{"formula": "rhombohedral MgVN2", "sg": "R-3m", "case": "(11-20) face, 5.8 Å slab", "xc": "r²SCAN+D3(BJ)-ATM", "WF [eV]": 3.26}
{"formula": "orthorhombic NdNi4Si", "sg": "Cmmm", "case": "(1 1 0) face, Ni termination above NiSi", "xc": "r2SCAN", "WF [eV]": 4.80}
{"formula": "Li2GaGe", "sg": "P-3m1", "case": "(01-11) surface", "xc": "PBEsol", "WF [eV]": 3.34}
{"formula": "MgAlB4", "sg": "P6/mmm", "case": "(11-20) surface, 7.6 Å film", "xc": "r2SCAN", "WF [eV]": 4.65}
{"formula": "tetragonal VNi2Zn", "sg": "P4/mmm", "case": "(1 1 0) face, 7.2 Å slab", "xc": "HISS", "WF [eV]": 4.42}
{"formula": "MoTc2C2", "sg": "P63/mmc", "case": "(0001) surface", "xc": "r2SCAN", "WF [eV]": 4.35}
{"formula": "La3Pt3Bi4", "sg": "I-43d", "case": "(211) surface, ending in 2 Bi over Pt", "xc": "r²SCAN+rVV10", "WF [eV]": 4.32}
{"formula": "orthorhombic Zr5Pb2Te", "sg": "Cmcm", "case": "(0 1 0) face", "xc": "r²SCAN+rVV10", "WF [eV]": 4.44}
{"formula": "cubic Er3TlN", "sg": "Pm-3m", "case": "(2 1 0) face", "xc": "r2SCAN", "WF [eV]": 3.42}
{"formula": "cubic Sr2YbReO6", "sg": "Fm-3m", "case": "(3 1 1) face, O (out of SrO2) termination above Re", "xc": "r2SCAN", "WF [eV]": 3.55}
{"formula": "Fe3Ga2", "sg": "R-3m", "case": "(10-11) surface, 6.7 Å film", "xc": "HSE12", "WF [eV]": 4.22}
{"formula": "tetragonal Mn2CoAl3", "sg": "P4/mmm", "case": "(0 0 1) face, Al termination above Mn, Al and Co", "xc": "r2SCAN", "WF [eV]": 4.19}
{"formula": "α-vanadium hemicarbide", "case": "(1 1 1) face", "xc": "LDA", "WF [eV]": 3.85}
{"formula": "orthorhombic SnGe2", "sg": "Cmcm", "case": "(0 0 1) face, 6.9 Å layer with hydrogen surface passivation", "xc": "PBEsol", "WF [eV]": 4.02}
{"formula": "full-Heusler Co2VGa", "case": "(1 0 0) face, VGa termination above 2 Co", "xc": "r2SCAN", "WF [eV]": 4.14}
{"formula": "orthorhombic LaOs2B2", "sg": "Fddd", "case": "(1 0 1) face", "xc": "r2SCAN", "WF [eV]": 3.76}
{"formula": "orthorhombic TaNb3C2", "sg": "Pmn21", "case": "(1 0 0) face, 6.1 Å slab", "xc": "r²SCAN+rVV10", "WF [eV]": 3.56}
{"formula": "tetragonal FePb2", "sg": "I4/mcm", "case": "(1 0 1) face", "xc": "r2SCAN", "WF [eV]": 3.89}
{"formula": "NdCuGe2", "sg": "Cmcm", "case": "(001) surface, ending in NdCuGe2 over NdCuGe2", "xc": "r2SCAN", "WF [eV]": 3.86}
{"formula": "rhombohedral ScIr2Ga4", "sg": "R-3m", "case": "(0001) face, 13.8 Å slab", "xc": "TASK", "WF [eV]": 4.04}
{"formula": "tetragonal CaZr2Ir2", "sg": "I4/mmm", "case": "(1 0 5) face", "xc": "r2SCAN", "WF [eV]": 3.21}
{"formula": "Zr5GaSn3", "sg": "P63/mcm", "case": "(0001) surface, ending in Zr (out of Zr2Ga) over Zr3Sn3", "xc": "r2SCAN", "WF [eV]": 3.33}
{"formula": "Ti3InN", "sg": "C2/m", "case": "(100) surface, 13.3 Å film", "xc": "r²SCAN+SOC", "WF [eV]": 3.90}
{"formula": "ScPtNiGa", "sg": "P63mc", "case": "(10-10) surface, 14.4 Å film", "xc": "SOGGA", "WF [eV]": 3.92}
{"formula": "monoclinic monostrontium ruthenate", "sg": "Cm", "case": "(2 0 -1) face, SrO termination above 2 O", "xc": "r2SCAN", "WF [eV]": 3.75, "experiment": "SrRuO3 (Pnma): work function = 5.3 eV"}
{"formula": "triclinic SrP15", "sg": "P-1", "case": "(1 -1 3) face, 3 P termination above half a layer of P, 2 P, P, 3 P, half a layer of P and Sr", "xc": "r²SCAN+rVV10", "WF [eV]": 4.18}
{"formula": "cubic LaCu7O12", "sg": "Im-3", "case": "(2 1 1) face, O termination above O and O", "xc": "r2SCAN", "WF [eV]": 6.98}
{"formula": "rhombohedral InBi2Te4", "sg": "R-3m", "case": "sheet, 2 ML", "xc": "HISS", "WF [eV]": 4.87}
{"formula": "tetragonal SmPd2Ge2", "sg": "I4/mmm", "case": "(1 0 3) face, Pd termination above Ge", "xc": "r2SCAN", "WF [eV]": 4.11}
{"formula": "thiospinel NiRh2S4", "case": "(1 1 1) face, half a layer of Rh termination above Ni", "xc": "r2SCAN", "WF [eV]": 5.00}
{"formula": "cubic WFe4Pt", "sg": "F-43m", "case": "(1 0 0) face, half a layer of Fe termination above W", "xc": "r2SCAN", "WF [eV]": 4.18}
{"formula": "tetragonal LuNi4As2", "sg": "P42/mnm", "case": "(2 1 1) face, ISPIN = 1", "xc": "r2SCAN", "WF [eV]": 4.38}